Simulation summary

DFT-r2SCAN predicts that BaCa$_{2}$Mg$_{2}$Sn$_{2}$ (R$\bar{3}$m, #166) has an unscreened Drude plasma frequency ħω_p of 1.99 eV, a lowest bare plasma energy over all polarisations of 1.63 eV, a lowest bulk plasmon energy of 10.71 eV, an interband transition threshold of 0.44 eV, a solar absorptance of an opaque sample of 53 % and a daylight transmission at 10 nm thickness of 19 %.
DFT-r2SCAN predicts that Ca$_{2}$AgZn$_{2}$ (C2/c, #15) has an unscreened Drude plasma frequency ħω_p of 4.22 eV, a lowest bare plasma energy over all polarisations of 3.85 eV, a lowest bulk plasmon energy of 9.99 eV, a −Re(ε)/Im(ε) at a wavelength of 633 nm of 1.5, a solar absorptance of an opaque sample of 24 % and a daylight transmission at 10 nm thickness of 41 %.
DFT-r2SCAN gives Sc$_{3}$RuAu$_{2}$ (P4/mmm, #123) an unscreened Drude plasma frequency ħω_p of 5.38 eV, a lowest bare plasma energy over all polarisations of 5.17 eV, a lowest bulk plasmon energy of 12.03 eV, a −Re(ε)/Im(ε) at a wavelength of 633 nm of 0.11, a solar absorptance of an opaque sample of 43 % and a daylight transmission at 10 nm thickness of 37 %.
DFT-r2SCAN gives In$_{5}$Sn$_{7}$ (Pmm2, #25) an unscreened Drude plasma frequency ħω_p of 7.52 eV, a lowest bare plasma energy over all polarisations of 6.73 eV, a lowest bulk plasmon energy of 12.30 eV, a −Re(ε)/Im(ε) at a wavelength of 633 nm of 1.8, a solar absorptance of an opaque sample of 11 % and a daylight transmission at 10 nm thickness of 11 %.
DFT-r2SCAN predicts that CaYMgAl (P4mm) has an unscreened Drude plasma frequency ħω_p of 3.25 eV, a lowest bulk plasmon energy of 11.76 eV, a −Re(ε)/Im(ε) at a wavelength of 633 nm of 0.28, a solar absorptance of an opaque sample of 40 %, a daylight transmission at 10 nm thickness of 29 % and a spectral width of the hyperbolic regime of 0.00 eV.
DFT-r2SCAN predicts that Ca$_{3}$Au$_{7}$Si$_{4}$ (C2/m, #12) has an unscreened Drude plasma frequency ħω_p of 3.89 eV, a lowest bare plasma energy over all polarisations of 2.76 eV, a lowest bulk plasmon energy of 12.68 eV, a solar absorptance of an opaque sample of 44 %, a daylight transmission at 10 nm thickness of 24 % and a spectral width of the hyperbolic regime of 0.00 eV.
DFT-r2SCAN gives Ti$_{6}$Au$_{2}$ON (Fm$\bar{3}$m, #225) an unscreened Drude plasma frequency ħω_p of 2.90 eV, a lowest bulk plasmon energy of 13.73 eV, a solar absorptance of an opaque sample of 45 %, a daylight transmission at 10 nm thickness of 20 % and a ⟨ε$_{2}$^inter⟩ (800–2500 nm) of 33.
DFT-r2SCAN predicts that MgTi2W (P4/mmm) has an unscreened Drude plasma frequency ħω_p of 3.48 eV, a lowest bare plasma energy over all polarisations of 2.87 eV, a lowest bulk plasmon energy of 15.09 eV, a solar absorptance of an opaque sample of 44 %, a daylight transmission at 10 nm thickness of 21 % and a spectral width of the hyperbolic regime of 0.00 eV.